- CdSiBr6 (R-3): r2SCAN unit cell volume (hexagonal axes) 655.2 Å³, number of atoms in the cell 24
- MnCu2Ga3 (P4/mmm): PBEsol unit-cell volume (6 atoms) 78.13 Å³
- Mg2Rh (C2/m): HISS conventional cell volume 101.9 Å³, number of formula units Z 2, volume per atom 16.99 Å³
- Ta2Mo4CrWN4 (I4mm): SevenNet-l3i5 (machine-learned potential) unit cell volume 291.5 Å³, number of atoms in the cell 24
- MgSb (Pnma): r2SCAN+rVV10 volume of the conventional unit cell (Z = 4) 220.7 Å³
- potassamide (KNH2) (P2_1/m): vdW-DF3-opt2 cell volume V (Z = 2) 102.8 Å³
- BaB2S4 (Cc): r2SCAN+rVV10 volume of the conventional unit cell (Z = 4) 586.9 Å³
- TaNbO5 (P21/m): PBE cell volume (14 atoms) 196.5 Å³
- Ru2GeP (P2_1/m): r2SCAN unit cell volume 111.7 Å³, number of atoms in the cell 8
- Cd7S3Te4 (R3m): r2SCAN cell volume (hexagonal axes, 42 atoms) 1298 Å³, volume per atom 30.89 Å³
- Ca3CdO4 (Imm2): HSE06 unit cell volume 257.1 Å³, number of formula units Z 2
- LiHg2GaTe4 (I-42m): PET-MAD-S 1.6 (machine-learned potential) unit cell volume (Z = 2) 523.2 Å³
- W3Ru3AgAl (Pmm2): HSE06 volume of the unit cell (8 atoms) 119.0 Å³
- ScAl3O6 (R3): r2SCAN volume of the conventional unit cell (hexagonal axes, 30 atoms) 276.3 Å³
- Ga3PAs2 (Immm): r2SCAN+D4 volume of the conventional unit cell 215.0 Å³, number of atoms in the cell 12, volume per atom 17.92 Å³
- CaAlInO4 (P21/m): HSE06 cell volume (14 atoms) 169.8 Å³, volume per atom 12.13 Å³
- Li2AgBi (Fm-3m): PET-OMAD-S (machine-learned potential) volume of the conventional unit cell (16 atoms) 287.9 Å³, volume per atom 17.99 Å³
- Cd2Hg4Se3Te3 (P3m1): PBEsol unit-cell volume (12 atoms) 378.5 Å³, volume per atom 31.55 Å³
- MgTiAgTl (F-43m): r2SCAN volume of the conventional unit cell 306.5 Å³, number of atoms in the cell 16
- Ba2MgAg3Sn4 (P-4m2): PET-OMat-S (machine-learned potential) conventional cell volume (10 atoms) 280.2 Å³
- CaPdP (Pmc2_1): HSE06 unit-cell volume (12 atoms) 237.7 Å³
- BiSbV2O8 (I-4): PBEsol conventional cell volume 293.9 Å³, number of formula units Z 2, volume per atom 12.25 Å³
- MoNbPd4 (Pmmm): r2SCAN+SOC cell volume (6 atoms) 91.06 Å³, volume per atom 15.18 Å³
- LaPtCuGa (R3m): HSE06 unit cell volume (hexagonal axes) 248.1 Å³, number of atoms in the cell 12, volume per atom 20.67 Å³
- C18H18Br2N2O2 (P-1): r2SCAN+D3(BJ) cell volume V 420.7 Å³, number of atoms in the cell 42
- trinickel silicide (Ni3Si) (Pm-3m): revPBE unit cell volume (4 atoms) 43.85 Å³, volume per atom 10.96 Å³
- zinc-blende gallium mononitride (F-43m): PET-OMAD-S (machine-learned potential) volume of the unit cell (8 atoms) 91.08 Å³, volume per atom 11.38 Å³
- YAgAl (P6_3/mmc): r2SCAN cell volume 129.9 Å³, number of formula units Z 2
- Cs2NaAlF6 (Fm-3m): PBE0 conventional cell volume 648.4 Å³, number of atoms in the cell 40
- Rb2Al2As2O (P-1): r2SCAN cell volume 169.3 Å³, number of atoms in the cell 7
- β-MgCl2 (P-3m1): PBEsol+D3(BJ) unit-cell volume 62.15 Å³, number of formula units Z 1
- FrCs2I3Br6 (C2/m): PET-MAD-S 1.6 (machine-learned potential) volume of the unit cell (Z = 2) 964.2 Å³, volume per atom 40.17 Å³